| compound | space group | method | states at the Fermi level [per eV per atom] |
|---|---|---|---|
| Ag1 In3 La2 Pd2 Y1 | Amm2 | r2SCAN | 0.58 |
| CsLiAuSb | R3m | r2SCAN+rVV10 | 0.025 |
| Rb4NaCe3Se8 | R-3m | r2SCAN+rVV10 | 0.93 |
| MnCoSn4 | I422 | r2SCAN | 0.26 |
| Pd8SnGe2 | Immm | r2SCAN | 0.28 |
| In1 Nb12 Pd3 | Pmmm | r2SCAN | 1.24 |
| As1 Ni1 Sr1 | P-6m2 | r2SCAN | 0.62 |
| As2 Ca1 Co2 | P4/nmm | r2SCAN | 0.46 |
| Sc2CrRh9 | P4/mmm | r2SCAN | 0.86 |
| NaCl-type HoBi | - | r2SCAN+rVV10 | 0.12 |
| LaRh2Zn9 | I41/amd | r2SCAN | 0.42 |
| Ca2 La2 Pt3 | R-3m | r2SCAN | 0.71 |